Calculated properties

Crystal, Method, Interfacial energy per unit area (γ_int) [J/m2]
GdSi₂/β-Ga₂O₃ (001), DFT-r2SCAN, -2.90
YNi/InAs (110), DFT-r2SCAN, -1.04
K/4H-SiC (0001̄), DFT-r2SCAN, 2.16
PdSn/ZnTe (001), DFT-r2SCAN, 0.89
NiGe on BeTe(001), DFT-r2SCAN, 1.20
"NiSi on Si(001), with segregated Ba", DFT-r2SCAN, 1.13
"V₃Si/Si (111), with interfacial S", DFT-r2SCAN, 0.32
"TaSi2 on Si(110), with segregated Te", DFT-r2SCAN, 1.64